Calculated properties

[r2SCAN+SOC] SrAs (P-62m) (remark: The undoped crystal's own electrons and holes change the coefficient by 10 μV/K or more up to 10¹⁸ per cm³ at 300 K, up to 10¹⁹ at 600 K and up to 10²⁰ at 900 K, and the second set's often at heavier doping and lower temperature too. Those values, of which some even have their sign reversed, hang on the gap, and on giving electrons and holes the same relaxation time. r2SCAN usually makes a gap too narrow. HSE06 gives these bands a gap of 0.55 eV): undoped Seebeck coefficient at 300 K in the density-of-states scattering model = -322 μV K⁻¹, undoped Seebeck coefficient at 600 K in the density-of-states scattering model = -197 μV K⁻¹, undoped Seebeck coefficient at 900 K in the density-of-states scattering model = -158 μV K⁻¹
[HSE06+SOC] Hf2SeS3 (P-3m1): undoped Seebeck coefficient at 900 K in the density-of-states scattering model = -273 μV K⁻¹